DFT results

With r2SCAN, we obtain for GdBi2O4Br [P4/mmm] an average on-site force constant of Gd of 188 N/m, an average on-site force constant of Bi of 205 N/m, an average on-site force constant of O of 149 N/m and an average on-site force constant of Br of 34 N/m.

With r2SCAN+rVV10, we obtain for TlPb3Se4 [Pm-3m] a formation energy of -0.58 eV per atom.

With r2SCAN+rVV10 with HSE06 band edges, we obtain for the cubic ZnS(110)/CuRhO2(10-14) interface a band offset VBM(ZnS) − VBM(CuRhO2) of -0.606 eV and a band offset CBM(ZnS) − CBM(CuRhO2) of 0.506 eV.

With r2SCAN, we obtain for Ba6PdPt [P-31c] a magnetic polarization J of 0.018 T and a spin polarization at the Fermi level of -10 %.

Calculations on electrons in ordered ZnSiAs1.5P0.5 [C2] with r2SCAN with spin–orbit coupling yield a 600 K Seebeck coefficient when doped to 1e+18 carriers per cubic centimeter of -585 uV/K, a 600 K Seebeck coefficient when doped to 1e+19 carriers per cubic centimeter of -388 uV/K, a 600 K Seebeck coefficient when doped to 1e+20 carriers per cubic centimeter of -202 uV/K and a 600 K Seebeck coefficient when doped to 1e+21 carriers per cubic centimeter of -80 uV/K.

With r2SCAN+rVV10, we obtain for BaCaSnCl6 [P-31c] an average Bader charge of Ba of 1.65 e, an average Bader charge of Ca of 1.60 e, an average Bader charge of Sn of 1.36 e and an average Bader charge of Cl of -0.77 e.

Calculations on PdCrF6 [P-1] with r2SCAN+U yield a magnetization M of 0.00 μB per atom.

Calculations on Eu3PaO6 [R-3] with HSE06 yield a calculated single-spin-channel band gap of 5.43 eV.

With r2SCAN, we obtain for CuAu [Pm-3m] a formation energy of -0.05 eV per atom. In experiments on CuAu (phase not stated), the formation enthalpy is -4.46 kcal/mol, or -0.0967 eV/atom (298.15 K).

With r2SCAN, we obtain for a Ba2Cu3AuSb4(100) slab [P-4m2] (outermost layer BaCu2Sb2, subsurface BaCuAuSb2 and, on the other side, outermost layer BaCuAuSb2, subsurface BaCu2Sb2) a surface energy γ̄ (mean of top and bottom surfaces) of 0.59 J m⁻² and a directionally averaged mean tensile surface stress f of 1.6 N/m.

Calculations on InIrO4 [I41md] with HSE06 yield a largest magnitude of the magnetisation integrated over one Ir-centred atomic sphere of 0.79 μB and a largest magnitude of the magnetisation integrated over one O-centred atomic sphere of 0.15 μB.

With r2SCAN, we obtain for TiNi9Al2 [P4/mmm] a modulus of rigidity (G) of 104 GPa, a Young's modulus of elasticity of 267 GPa, a Poisson's ratio (μ) of 0.29, a theoretical density of 7.86 g/cm³, a bulk modulus of 207 GPa and a universal elastic anisotropy index of 0.93.

With r2SCAN, we obtain for NaCuF3 [P2_1/c] an energy separation to the next valence band of the same spin of 0.46 eV.

With r2SCAN, we obtain for a GaVO4(01-12) slab [P3_121] (on: cation) an adsorption energy for H2O bound to a cationic metal or metalloid centre of -1.01 eV, an adsorption energy for NH3 bound to a cationic metal or metalloid centre of -1.67 eV and a cation-site adsorption energy of H2O relative to that of NH3 of 0.66 eV.

With r2SCAN, we obtain for MgZrRhAl [F-43m] an elastic constant C11 of 176 GPa, an elastic constant C12 of 111 GPa and an elastic constant C44 of 91.4 GPa.

Calculations on Ba2Pd(AsO4)2 [C2/m] with HSE06 yield a calculated electronic band gap of 3.67 eV.